GeSb2Te4, neutral point defect v(Te) (next to 6 Sb) in a sheet, relative to the pure elements, supercell of 28 atoms / DFT (r2SCAN) / energy of formation: 1.73 eV
Sr3Ge2O7 (space group P21/c) / r²SCANh / E_f: -2.66 eV atom⁻¹
La2RuOsP2O2 (space group P-4m2) / DFT (r2SCAN) / zz component of the La electric-field-gradient tensor in its principal axis system: 1.39 ×10²¹ V/m² / La NQCC (absolute value): 6.90 MHz / frequency of the uppermost La NQR line: 1.46 MHz / zz component of the Ru electric-field-gradient tensor in its principal axis system: 6.50 ×10²¹ V/m² / Ru-site field-gradient asymmetry parameter: 0.00
KNa2TlBr3Cl (space group Pm) / DFT (r2SCAN) / reciprocal of the direction-averaged inverse hole effective mass: 1.530 m0 / frequency of the highest optical mode at Γ in the computed cell: 173.1 cm⁻¹ / energy relative to the composition-weighted average of KNa2TlCl4 and KNa2TlBr4 in their P2/m forms: 4.082 meV atom⁻¹
α-Mg3Bi2 (space group P-3m1) / HSEsol / E_f: -0.34 eV atom⁻¹ [measured: formation enthalpy -36.5 kcal/mol]
Lu2S3 (space group R-3c) / DFT (r2SCAN) / E_f: -2.31 eV atom⁻¹
RuCuP (space group Pmn21) / DFT (r2SCAN) / stiffness coefficient c11: 227 GPa / stiffness coefficient c12: 93.7 GPa / stiffness coefficient c13: 143 GPa / stiffness coefficient c22: 242 GPa / stiffness coefficient c23: 140 GPa / stiffness coefficient c33: 310 GPa
KNaCuAsS4 (space group I-4) / r²SCAN+rVV10 / modulus of elasticity in shear: 17 GPa / Young modulus: 44 GPa